Computed values

HfSc<sub>4</sub>N<sub>4</sub> [R-3m]
functional: r2SCAN meta-GGA
L*: 68
CIELAB red-green coordinate a*: 7
b* (CIELAB color): 40
chroma in the CIE L*a*b* colour space: 41

Zr2RuGe2 [C2/m]
functional: r2SCAN meta-GGA
mean atoms-in-molecules (AIM) basin volume for Zr: 15.4 Å3
mean atoms-in-molecules (AIM) basin volume for Ru: 19.1 Å3
mean atoms-in-molecules (AIM) basin volume for Ge: 19.6 Å3

Na2ZrSi4O11 [C2/c]
functional: r2SCAN meta-GGA
Zr 4d orbital occupancy per atom: 1.7
occupied Zr 4d band center relative to the valence band maximum: -3.18 eV
Si 3p orbital occupancy per atom: 0.9
occupied Si 3p band center relative to the valence band maximum: -4.53 eV
O 2p orbital occupancy per atom: 5.2
occupied O 2p band center relative to the valence band maximum: -2.61 eV

ZrMg<sub>2</sub>GeN<sub>4</sub> [Pmn2<sub>1</sub>]
functional: r2SCAN meta-GGA
effective mass of electrons: 0.92 m₀

Na5Nd4Si4O16F [I-4], Cl on O's site, site 8g at 0.11 0.38 0.03
functional: HSE06 hybrid DFT
remark: 4f levels left out
E(+1/-1) - E<sub>VBM</sub>: 5.18 eV
E<sub>CBM</sub> - E(+1/-1): 1.15 eV

AlInCu<sub>2</sub>Te<sub>4</sub> [I-4]
functional: HSE06 + spin-orbit coupling
intrinsic σ/τ along the a axis at 900 K: 0.0015 ×10¹⁸ per Ω m s
intrinsic electrical conductivity in the c direction divided by the relaxation time at 900 K: 0.0012 ×10¹⁸ per Ω m s

Al<sub>3</sub>GaN<sub>4</sub> [Pmn2<sub>1</sub>]
functional: r2SCAN meta-GGA
remark: signs depend on the cell's orientation
lattice contribution to the linear electro-optic coefficient r<sub>33</sub>: 1.43 pm/V
lattice contribution to the linear electro-optic coefficient r<sub>23</sub>: -0.74 pm/V
lattice contribution to the linear electro-optic coefficient r<sub>13</sub>: -0.74 pm/V
lattice contribution to the linear electro-optic coefficient r<sub>42</sub>: -0.49 pm/V
lattice contribution to the linear electro-optic coefficient r<sub>51</sub>: -0.48 pm/V

FeB2 [P63/mmc]
functional: r2SCAN meta-GGA
calculated band gap E<sub>g</sub>: 0.00 eV

MgMn3SeTe3 [C2]
functional: DFT (PBEsol)
V/N: 28.2 Å^3/atom

Sc3PtGa2AlGe2 [Amm2]
functional: r2SCAN meta-GGA
bare conduction-electron plasma energy E<sub>p</sub>: 3.13 eV
minimum Drude plasma frequency over polarization directions: 2.78 eV
lowest volume plasmon energy E<sub>p</sub>: 15.67 eV
solar absorptance at zero transmittance: 49 %
T<sub>vis</sub> of a 10 nm film: 19 %
width of the photon-energy range with hyperbolic dispersion: 0.00 eV

Ga<sub>2</sub>CuPd<sub>2</sub>La [Cmmm]
functional: r2SCAN meta-GGA
Cu 3d orbital occupancy per atom: 9.7
occupied Cu 3d band centre relative to E<sub>F</sub>: -3.35 eV
Ga 4s orbital occupancy per atom: 1.2
occupied Ga 4s band centre relative to E<sub>F</sub>: -7.06 eV
Ga 4p orbital occupancy per atom: 2.2
occupied Ga 4p band centre relative to E<sub>F</sub>: -3.29 eV

(10-10) Mo<sub>3</sub>V<sub>3</sub>Si<sub>2</sub> surface [R32], film thickness 3.9 Å
functional: r²SCAN+D3(BJ)
surface energy σ: 3.30 J m⁻²

LaCuSnS3 [Pnma]
functional: r²SCAN shifted to the HSE06 gap
zero-frequency electronic refractive index: 3.09
high-frequency dielectric constant: 9.55
refractive index n (λ = 589 nm): 3.58
Δn (long-wavelength limit): 0.316
optical anisotropy Δn (589 nm): 0.662
absorption threshold for vertical transitions at α = 1 μm⁻¹: 1.51 eV

LaYGaAl [Amm2]
functional: r2SCAN meta-GGA
principal EFG component V<sub>zz</sub> at the Ga site: -2.54 ×10²¹ V/m²
η<sub>Q</sub>(Ga): 0.13
unsigned quadrupole coupling constant (QCC) of Ga: 10.5 MHz
position of the highest-frequency peak in the gallium NQR spectrum: 5.26 MHz
principal EFG component V<sub>zz</sub> at the Al site: 0.73 ×10²¹ V/m²
η<sub>Q</sub>(Al): 0.20

GdTeSe<sub>2</sub>O [P4/nmm]
functional: PBEsol+SOC
near-Fermi-level density of states (DOS, window half-width ≈ 0.2 eV): 0.144 states/eV per atom
largest local magnetic moment (spin contribution): 6.732 μB
largest orbital moment magnitude on any atom: 0.022 μB

ZnCdSeTe [R3m]
functional: PBE0
calculated minimum direct band gap: 1.471 eV